[revPBE+D3(BJ)] cubic Li₃Pb (#225): volume of the conventional unit cell (Z = 4) = 266.2 Å³
[PBE+U] monoclinic Mn₁₁ZnO₁₆ (#5): volume of the conventional unit cell (Z = 2) = 654.1 Å³, volume per atom = 11.68 Å³
[HSE06] orthorhombic Cs₃Au₂I (#71): volume of the conventional unit cell (Z = 2) = 657.3 Å³
[PBEsol] trigonal Pb₅SnSe₆ (#164): volume of the conventional unit cell = 336.4 Å³, number of formula units Z = 1, volume per atom = 28.03 Å³
[PET-MAD-S 1.6 (machine-learned potential)] trigonal Pd₄CuIn₅ (#156): volume of the conventional unit cell (Z = 1) = 185.7 Å³, volume per atom = 18.57 Å³
[MACE-MPA-0 (machine-learned potential)] rhombohedral VCr₄Mo₂ (#166): volume of the conventional unit cell (hexagonal axes) = 278.3 Å³, number of formula units Z = 3
[SevenNet-l3i5 (machine-learned potential)] tetragonal Mn₃Ga: volume of the conventional unit cell (8 atoms) = 97.20 Å³
[r2SCAN] orthorhombic AgZnAl (#40): volume of the conventional unit cell (Z = 4) = 188.0 Å³